CdHgTe2 (P3121), neutral Cu interstitial, 36-atom cell, from the pure elements by r²SCAN+D3(BJ) -> energy of formation 1.22 eV
Tm2ReC2 (Pnma) by r2SCAN meta-GGA -> stiffness matrix element C44 60.7 GPa, stiffness matrix element C55 103 GPa, stiffness matrix element C66 76.2 GPa
CaCd5O6 (C2/m) by r2SCAN meta-GGA -> average Ca Bader charge 1.56 e, average Cd Bader charge 1.23 e, average O Bader charge -1.29 e
Rb2KUBr8 (P2/m) by r²SCAN+U -> electron effective mass m* 32.00 m_e
Rb2ThS3 (C2/m) by r²SCAN+rVV10 -> hull distance 0.0 meV per atom, atomization energy per atom 4.83 eV per atom, density 4.47 g cm⁻³, formation energy with SOC -1.954 eV per atom
tantalum pentafluoride (TaF5) (Cc) by r²SCAN+rVV10 -> formation enthalpy -3.42 eV per atom [experimental value: TaF5 (C2/m): formation enthalpy = -3.285 eV/atom (298 K)]
ScAlN2 (P3m1), -2.4% biaxial strain in the (0001) plane by r2SCAN meta-GGA -> lowest optical phonon frequency at Γ (imaginary shown as negative) 88.86 cm-1, direction-averaged lattice contribution to the thermal conductivity at 300 K 69.12 W/(m K), κ_L perpendicular to c at 300 K 86.64 W/(m K), lattice contribution to the c-axis thermal conductivity at 300 K 34.07 W/(m K), average κ_L at 300 K (isotopically pure) 69.16 W/(m K)
Sr3Mn2O8 (R-3m) by DFT (PBEsol) -> electron effective mass m* 1.60 m_e